First-principles data

| formula | space group | case | theory | result | experiment |
|---|---|---|---|---|---|
| baddeleyite-type TiO2 | - | gap: G0W0, wavelength: 315, thickness: 500 | an independent-particle absorption spectrum (r²SCAN, shifted to G0W0's gap) | computed blueshift of the optical absorption onset from the electronic band gap 0.04 eV; variation of the optical absorption onset with polarisation 0.18 eV; absorption coefficient at 315 nm 4.81 per μm; photovoltaic efficiency limit for an absorber thickness of 500 nm 0.1 %; index of refraction at 315 nm 3.18; birefringence at a wavelength of 315 nm 0.446 | TiO2 (anatase, I41/amd): refractive index = 2.554 (at 589 nm); TiO2 (rutile, P42/mnm): size of the birefringence = 0.287 (at 589 nm) |
| AuSbTe | C2/c | gap: own, wavelength: 589, thickness: 500 | r2SCAN meta-GGA | computed blueshift of the optical absorption onset from the electronic band gap 0.15 eV; computed Kane energy at the minimum direct band gap 2.31 eV; variation of the optical absorption onset with polarisation 0.14 eV; absorption coefficient at 589 nm 68.46 per μm; photovoltaic efficiency limit for an absorber thickness of 500 nm 12.4 %; index of refraction at 589 nm 3.97 | - |
| Li2MgGeS4 | I-4 | gap: own, wavelength: 589, thickness: 500 | r2SCAN meta-GGA | computed blueshift of the optical absorption onset from the electronic band gap 0.24 eV; computed Kane energy at the minimum direct band gap 0.07 eV; variation of the optical absorption onset with polarisation 0.08 eV; absorption coefficient at 589 nm 0.00 per μm; photovoltaic efficiency limit for an absorber thickness of 500 nm 0.9 %; index of refraction at 589 nm 2.23 | - |
| In2Se2S | Cc | gap: own, wavelength: 589, thickness: 500 | DFT (PBEsol) | computed blueshift of the optical absorption onset from the electronic band gap 0.11 eV; computed Kane energy at the minimum direct band gap 3.89 eV; variation of the optical absorption onset with polarisation 0.31 eV; absorption coefficient at 589 nm 7.84 per μm; photovoltaic efficiency limit for an absorber thickness of 500 nm 26.6 %; index of refraction at 589 nm 3.33 | - |
| RaHgTeS | Cmc21 | gap: own, wavelength: 589, thickness: 500 | r2SCAN meta-GGA | computed blueshift of the optical absorption onset from the electronic band gap 0.03 eV; computed Kane energy at the minimum direct band gap 3.29 eV; variation of the optical absorption onset with polarisation 0.51 eV; absorption coefficient at 589 nm 10.88 per μm; photovoltaic efficiency limit for an absorber thickness of 500 nm 31.9 %; index of refraction at 589 nm 3.05 | - |